crystal & space group & theory & isochoric heat capacity (50 K) [J/(mol K)] & isochoric heat capacity (100 K) [J/(mol K)] & isochoric heat capacity (200 K) [J/(mol K)] & isochoric heat capacity (298 K) [J/(mol K)] & isochoric heat capacity (600 K) [J/(mol K)] & isochoric heat capacity (1000 K) [J/(mol K)] & experiment \\
\hline
Cd$_2$ZnSe$_3$ & Imm2, no. 44 & r²SCAN+rVV10 & 60.6 & 107.4 & 136.2 & 143.4 & 148.2 & 148.8 & - \\
RbSbO$_2$ & C2/c, no. 15 & r2SCAN meta-GGA & 31.6 & 52.0 & 74.0 & 84.8 & 95.2 & 98.0 & - \\
LiCa$_3$OsO$_6$ & R$\bar{3}$c, no. 167 & r2SCAN meta-GGA & 29 & 95 & 180 & 220 & 257 & 268 & - \\
wurtzite aluminum monophosphide (AlP) & - & r2SCAN meta-GGA & 5.2 & 16.2 & 33.2 & 40.8 & 47.4 & 49.0 & AlP (F-43m): heat capacity 42.04 J/(mol K) (298.15 K) \\